First-principles data

Task: estimate the PBEsol+U+D3(BJ)-ATM result for Mg6ZrO8 (Fm-3m).
Answer: bulk elastic modulus 137 GPa

Q: What does DFT (r2SCAN) give for C14 Laves phase ScRe2?
A: The bulk elastic modulus is 239 GPa.

Q: What does DFT (r2SCAN) give for orthorhombic HfVW (Cmcm)?
A: The bulk elastic modulus is 196 GPa.

Task: estimate the PET-OMat-S (machine-learned potential) result for Na3NbS2Se2 (Cmm2).
Answer: bulk elastic modulus 8 GPa

Q: What does DFT (r2SCAN) give for tetragonal SrCoRhAs2 (I-4m2)?
A: The bulk elastic modulus is 73 GPa.

Q: What does r2SCAN+rVV10 give for tetragonal BiScO4 (I41md)?
A: The bulk elastic modulus is 166 GPa.

Q: What does r2SCAN+rVV10 give for monoclinic RhAuBi4 (C2/m)?
A: The bulk elastic modulus is 62 GPa.

Q: What does DFT (r2SCAN) give for Co2AsP (P21/m)?
A: The bulk elastic modulus is 177 GPa.